Simulation summary

SevenNet-0 (machine-learned potential) predicts that 9R-BaGeO3 has a cell volume V (hexagonal axes, Z = 9) of 616.1 Å³ and a volume per atom of 13.69 Å³. vdW-DF3-opt1 predicts that In2 Mg1 (Cmmm, no. 65) has a cell volume V of 285.2 Å³ and a number of formula units Z of 4. r2SCAN meta-GGA gives F6 Na3 Tl1 (Pna21, no. 33) a cell volume V (Z = 4) of 540.8 Å³. r²SCAN+rVV10+SOC predicts that Au1 Ba1 Ga1 Zn2 (I4mm, no. 107) has a cell volume V (10 atoms) of 216.9 Å³ and a volume per atom of 21.69 Å³. CHGNet 0.3.0 (machine-learned potential) gives Ag3PS4 (Pmn21) a cell volume V of 356.1 Å³ and a number of formula units Z of 2. r2SCAN meta-GGA gives Ir1 La2 O2 P2 Ru1 (P-4m2, no. 115) a cell volume V of 139.0 Å³ and a number of atoms in the cell of 8. DFT (PBEsol) gives ordered AlAs0.75Sb0.25 (Pmm2, no. 25) a cell volume V (8 atoms) of 195.2 Å³. r²SCAN+U predicts that Fe1 Mg3 O4 (R-3m, no. 166) has a cell volume V (hexagonal axes) of 228.7 Å³, a number of atoms in the cell of 24 and a volume per atom of 9.530 Å³.